Simulation summary

compound & space group & method & remark & result \\
\hline
Ge$_{2}$S$_{3}$Te & Pmn2$_{1}$, #31 & r2SCAN+rVV10 & - & unit cell volume (12 atoms) 283.2 Å³ \\
USn & R$\bar{3}$m, #166 & DFT-HSE06 & doubtful: it relaxed to a cell whose proportions differ from the given one's by over 8% & unit cell volume (hexagonal axes, Z = 3) 155.0 Å³ \\
Pb$_{3}$TiO$_{8}$ & P2/c, #13 & r2SCAN+rVV10 & - & unit cell volume 301.4 Å³; number of atoms in the cell 24 \\
KRbLi2ZrTe4 & P2 & PET-OMAD-S (machine-learned potential) & - & unit cell volume (Z = 1) 305.3 Å³ \\
Au$_{2}$Ga$_{2}$SiO$_{4}$ & P1, #1 & DFT-r2SCAN & - & unit cell volume 1032 Å³; number of formula units Z 8 \\
LiGeBiSe3 & P3m1 & DFT-PBEsol & - & unit cell volume (Z = 1) 137.9 Å³ \\
vacancy-ordered double perovskite cesium tellurium bromide & Fm$\bar{3}$m, #225 & optB86b-vdW & - & unit cell volume 1288 Å³; number of formula units Z 4 \\
Mn$_{4}$GaAl & Cmmm, #65 & r2SCAN+rVV10 & - & unit cell volume 135.0 Å³; number of formula units Z 2 \\
ScHf$_{3}$BN$_{3}$ & Pm$\bar{3}$m, #221 & DFT-r2SCAN & - & unit cell volume (8 atoms) 96.48 Å³ \\
indium nitride & - & DFT-r2SCAN & - & unit cell volume 62.37 Å³; number of atoms in the cell 4; volume per atom 15.59 Å³ \\
Ba$_{2}$SrBi$_{2}$ & P4/mbm, #127 & r2SCAN+rVV10 & - & unit cell volume (10 atoms) 416.3 Å³ \\
Na2Sm2PaS6 & C2/m & r2SCAN+rVV10 & - & unit cell volume (22 atoms) 558.6 Å³; volume per atom 25.39 Å³ \\